Computed values

* Cs2NiO3 in C2/m: r²SCAN+rVV10 magnetic moment 0.00 μB/formula unit
* F12FeMn3Pb2 in C2, no. 5: rev-vdW-DF2+U (remark: another spin order may be lower) magnetic moment 19.00 μB/formula unit
* RuCo2Al in Fm-3m: DFT-PBEsol magnetic moment 4.03 μB/formula unit
* B4Fe2Mo in Immm, no. 71: LDA (VWN) (remark: other calculations of this phase find no net moment) magnetic moment 1.30 μB/formula unit
* CdMgO2 in R-3m, no. 166: DFT-r2SCAN magnetic moment 0.00 μB/formula unit
* CaF6Mn in Fm-3m, no. 225: WC+U (remark: other calculations of this phase find no net moment) magnetic moment 3.00 μB/formula unit
* AlGa3Ge4Mn4 in I4mm, no. 107: SOGGA (remark: another spin order may be lower) magnetic moment 6.61 μB/formula unit
* AlSiTe3 in P-31m, no. 162: r²SCAN+D4 magnetic moment 0.00 μB/formula unit
* CoFe3Pt4 in C2/m, no. 12: DFT-r2SCAN (remark: another spin order may be lower) magnetic moment 13.15 μB/formula unit
* CoFeNi6Pt4 in Immm, no. 71: DFT-PBEsol (remark: another spin order may be lower) magnetic moment 10.31 μB/formula unit
* Br2MnO2Sn in Pmm2, no. 25: vdW-DF-cx magnetic moment 0.00 μB/formula unit
* AgCl6NiRh in P-31m, no. 162: rev-vdW-DF2 (remark: another spin order may be lower) magnetic moment 2.00 μB/formula unit
* CrSe4Tl5 in C2/m, no. 12: r²SCAN+rVV10 magnetic moment 0.00 μB/formula unit
* silver orthoborate (Ag3BO3) in R32, no. 155: DFT-r2SCAN magnetic moment 0.00 μB/formula unit
* Ru2AlO4 in Fd-3m: DFT-r2SCAN (remark: another spin order may be lower) magnetic moment 0.99 μB/formula unit
* Ba2H3N3Sr4 in C2/m, no. 12: r²SCAN+rVV10 magnetic moment 0.00 μB/formula unit
* Bi2Po2Te in R-3m: optB86b-vdW magnetic moment 0.00 μB/formula unit
* Ga5O15Sc3TiZn in C2/m, no. 12: DFT-r2SCAN magnetic moment 0.00 μB/formula unit
* filled skutterudite As12Fe4La: DFT-r2SCAN magnetic moment 0.95 μB/formula unit
* PdH6C4O4 in P21/m: r²SCAN+rVV10 magnetic moment 0.00 μB/formula unit
* Co2Ag2AlAs in P3m1: rSCAN (remark: doubtful; another spin order may be lower) magnetic moment 2.25 μB/formula unit
* FeLaTe3 in Pm-3m, no. 221: WC (remark: another spin order may be lower) magnetic moment 2.73 μB/formula unit
* YMn2GaZr2N6 in Cm: DFT-HSE06 magnetic moment 0.00 μB/formula unit
* Co2Cu4Pt in P1, no. 1: DFT-PBEsol (remark: another spin order may be lower) magnetic moment 3.40 μB/formula unit
* CeMn2Si2 in I4/mmm: DFT-PBE magnetic moment 0.00 μB/formula unit
* CaIn2O4 in Fd-3m: DFT-HSE06 magnetic moment 0.00 μB/formula unit
* AlGa3N4 in Cm, no. 8: DFT-r2SCAN magnetic moment 0.00 μB/formula unit
* AgO8SbW2 in C2/m, no. 12: r²SCAN+rVV10 magnetic moment 0.00 μB/formula unit
* AlAsGa2Se3 in Cm, no. 8: r²SCAN+rVV10 magnetic moment 0.00 μB/formula unit
* CeNi2Zn in R-3m, no. 166: DFT-r2SCAN magnetic moment 0.00 μB/formula unit
* Li2Mg6N7Sr4 in P3m1, no. 156: r²SCAN+rVV10 magnetic moment 0.00 μB/formula unit
* Cs2SiICl3 in Pnma: r²SCAN+rVV10 magnetic moment 0.00 μB/formula unit